Simulation summary

Au1 Pd1 Sc1 Zr1 in F-43m, No. 216 | r²SCAN | imaginary part of the interband dielectric function at 3 eV 6.5 | imaginary part of the interband dielectric function at 5 eV 10
Co1 Cu2 Sc8 in C2/m, No. 12 | r²SCAN | Drude plasma frequency 1.49 eV | RMS Fermi velocity 1.81 ×10⁵ m/s | product of resistivity and mean free path 42.6 ×10⁻¹⁶ Ω m² | minimum unscreened plasma frequency 1.21 eV | largest principal plasma frequency 1.63 eV | electrical resistivity times electron mean free path (ρ·λ) for transport along the best axis 37.5 ×10⁻¹⁶ Ω m²
tetragonal WSi2 (110) grown on trigonal SrMg2As2 (0001) | r2SCAN+rVV10 | minimum distance across the interface d_min 2.55 Å | interface dipole potential step ΔV 1.57 eV
Mg16Ti7SnO32 in C2, (001) surface | r²SCAN | surface energy per unit area 1.27 J/m2